Calculated properties

Ca<sub>2</sub>Y<sub>4</sub>PtAu<sub>5</sub> [#139] by r2SCAN meta-GGA -> unit cell volume (Z = 2) 550.0 Å³